Calculated properties

| Crystal | Space group | Case | Method | Remark | Result |
|---|---|---|---|---|---|
| MoFe4Al3 | P4/mmm | neutral Al vacancy, site 1d at 0.5 0.5 0.5, Al-rich | DFT (r2SCAN) | ends as Fe on Al's site beside a vacancy of Fe | defect formation energy 1.62 eV |
| BaIrPtS4O2 | C2 | - | SCAN | - | average DOS within approximately ±0.4 eV of the Fermi level 0.639 states/eV per atom |
| cubic MoCo3N4(221) | P-43m | - | DFT (r2SCAN) | - | surface energy per unit area 1.53 J/m² |
| tetragonal GeIrO4 | I4_1md | - | DFT (r2SCAN) | - | net magnetic moment μ 0.00 Bohr magnetons per atom |
| kesterite copper magnesium tin selenide | - | Al substituting for Mg (AlMg) | r2SCAN with HSE06 band edges | - | transition level ε(+/0) measured from the VBM 0.96 eV; transition level ε(+/0) measured down from the CBM 0.01 eV |
| P63/mmc V2AlC(0001) on Pbca PdSe2(001) | - | - | r2SCAN+rVV10 | - | d_min (film–substrate) 2.41 Å; interface dipole barrier 0.217 eV |
| monoclinic Nb3Hf2Si4 | P2_1/c | - | DFT (r2SCAN) | metallic, and in good metals electrons carry most of the heat | K/G 1.56; longitudinal acoustic velocity 6.36 km s⁻¹; shear-wave speed c_s 3.74 km s⁻¹; mean acoustic wave velocity 4.14 km s⁻¹; Debye temp. 485 K; minimum lattice thermal conductivity κ_min 1.2 W m⁻¹ K⁻¹ |
| tetragonal BiAu3Pt2Pd4 | I4/mmm | - | r2SCAN+rVV10 | - | energy above the lowest-energy combination of other phases 46 meV atom⁻¹; density of states at the Fermi level 0.41 per eV per atom |
| monoclinic Zr3HfS8 | P2/m | ultrathin sheet, 1L nanosheet | rev-vdW-DF2 | - | surface IP 6.59 eV |
| tetragonal AuNi6Mo | P4/mmm | - | DFT (r2SCAN) | - | nearest-neighbour Mo–Ni distance 2.50 Å; closest Ni–Ni contact distance 2.50 Å; nearest-neighbour Ni–Au distance 2.56 Å |
| rhombohedral La2OSeF2 | R-3m | As substituting for Se (AsSe), 1/6 substitution | DFT-PBEsol | - | total spin magnetic moment of the cell 1 μ_B; maximum local spin moment 0.536 μ_B |
| hexagonal BABF (BaAl(BO3)F2) | P-62c | - | DFT (r2SCAN) | - | elastic constant C11 165 GPa; elastic constant C12 78.7 GPa; elastic constant C13 41.0 GPa; elastic constant C33 97.9 GPa; elastic constant C44 42.4 GPa |
| Sc9Zr4In11 | Cmmm | - | DFT (r2SCAN) | - | Sc 3d electron count per atom (filled states) 1.9; occupied Sc 3d band centre relative to E_F -1.42 eV; Zr 4d electron count per atom (filled states) 3.1; occupied Zr 4d band centre relative to E_F -1.58 eV; In 5s electron count per atom (filled states) 1.1; occupied In 5s band centre relative to E_F -6.02 eV |
| hexagonal VGaO3 | P6_3/mmc | - | r2SCAN+U | - | on-site magnetic moment m_V 1.62 μ_B |
| trigonal BiCaNaCl6 | P-31c | - | r2SCAN+rVV10 shifted to the HSE06 gap | - | direct absorption edge (α = 1 μm⁻¹) 5.14 eV; calculated excess of the optical onset over the energy gap 0.04 eV; direct absorption edge (α = 10 μm⁻¹) 5.19 eV; direct contribution to the absorption coefficient at 589 nm 0.00 per μm; limiting efficiency of a 0.5-micrometre-thick solar cell based on the direct absorption spectrum 0.0 % |
| orthorhombic Pt3Fe13(111) | Amm2 | - | DFT (r2SCAN) | - | surface energy per unit area 2.26 J/m² |
| IrN2 | P21/c | +1.2% biaxial strain in the (010) plane | DFT (r2SCAN) | without LO-TO splitting | highest phonon wavenumber at q = 0 (without LO–TO splitting) 845 cm-1 |
| BiCmI6 | C2 | - | r2SCAN+rVV10 | - | m_e* 26.00 m₀ |
| LiTlTcCl6 | P-31c | - | r2SCAN+rVV10 | without LO-TO splitting | highest phonon wavenumber at q = 0 (without LO–TO splitting) 373 cm-1 |
| alpha-cesium antimony chloride | P-3m1 | - | r2SCAN+rVV10 | - | NLO coefficient d_powder 0.00 pm/V; largest nonlinear optical coefficient d with fundamental and second harmonic polarised in the same direction 0.00 pm/V |
| hexagonal Sr3RuC3N3(11-20) | P6_3/m | top layer N, then Sr (out of SrC), N, C (out of SrC), Sr and C | DFT (r2SCAN) | - | directionally averaged tensile surface stress 0.5 N/m |
| SiGe (25% Ge) (001) channel with a SiO2 dielectric | - | - | r2SCAN with HSE06 band edges | the glass was annealed by switching bonds; this method missed its lab check | valence band offset (barrier for holes) 3.54 eV |
| monoclinic Au3Mg9Y | C2/m | - | DFT (r2SCAN) | - | elastic constant C44 49.1 GPa; elastic constant C55 24.9 GPa; elastic constant C66 27.2 GPa; elastic constant C15 3.5 GPa; elastic constant C25 -5.3 GPa; elastic constant C35 -3.6 GPa |
| tetragonal Ga4IrNi3 | I4/mmm | - | DFT (r2SCAN) | - | hyperbolic bandwidth 0.00 eV; avg. Im ε_inter for λ from 800 to 2500 nm 42 |
| KPrSiS4 | P21 | - | DFT (r2SCAN) | - | ΔH_f -1.65 eV/atom |
| Ni0.75Zn0.25WO4 | P2/c | random solid solution | r2SCAN+U | - | average magnitude of the local Ni spin moment (atomic spheres) 1.71 μ_B |
| tetragonal Al6AgLa | P4/mmm | - | DFT (r2SCAN) | - | density of states at the Fermi level 0.25 per eV per atom |
| hexagonal PbAl5Ba5 | P-6m2 | - | DFT (r2SCAN) | - | intraband plasma frequency Ω_p 2.3 eV; r.m.s. band velocity at the Fermi level 0.52 ×10⁶ m/s; ω_log 10 meV; ħω̄_2 15 meV; λ⟨(ħω)²⟩ 74 meV²; phonon energy at which the cumulative electron-phonon coupling λ(ω) reaches half its total 9.8 meV |
| rutile cobalt fluoride | - | neutral F monovacancy (VF), F-rich growth conditions | r2SCAN+U | - | total magnetic moment change ΔM 1 μ_B |
| trigonal PuMg2Ba3O9 | P-3m1 | - | DFT (r2SCAN) | - | cell volume per atom 14.2 Å³ per atom |
| PdCoO2(0001)/RbLaO2(0001) contact | - | - | r2SCAN+rVV10 with HSE06 band edges | this method failed a lab check: a barrier's change between two metals on one substrate | n-type barrier height 4.09 eV; p-type barrier height 0.65 eV |
| CaZrF6 | Cmme | - | DFT (r2SCAN) | - | electron effective mass m_n* (density of states) 12 m₀; effective density of states in the conduction band at room temperature 1e+21 cm⁻³; energy distance from the lowest conduction band to the next 0.06 eV; effective mass of holes 3.3 m₀; density of states effective mass of holes 3.6 m₀; N_v at room temperature 1.7e+20 cm⁻³ |